At the r2SCAN level, SrAlSi₅O₂N₇ [P1] (remark: without LO-TO splitting) shows a highest Γ-point phonon frequency of 1137 cm^-1. At the r2SCAN+U level, GdTiMoO₆ [P2₁/c] (remark: without LO-TO splitting) shows a highest Γ-point phonon frequency of 840 cm^-1. According to MACE-MPA-0 (machine-learned potential), Hf₂VCN₂ [P3m1] (remark: without LO-TO splitting) has a highest Γ-point phonon frequency of 505 cm^-1. According to r2SCAN, Na2Er2B2TeO10 [P21/c] (remark: without LO-TO splitting) has a highest Γ-point phonon frequency of 1380 cm^-1. According to r2SCAN+rVV10, MnGaAlSe₄ [I-4] (remark: without LO-TO splitting) has a highest Γ-point phonon frequency of 365 cm^-1. At the r2SCAN level, TaIr₇ [Fm-3m] (remark: without LO-TO splitting) shows a highest Γ-point phonon frequency of 205 cm^-1. At the PBEsol level, InGa₃AsSb₃ [Cm] (remark: without LO-TO splitting) shows a highest Γ-point phonon frequency of 171 cm^-1. According to PET-OMat-S (machine-learned potential), BaIn₂ [P6/mmm] (remark: without LO-TO splitting) has a highest Γ-point phonon frequency of 147 cm^-1.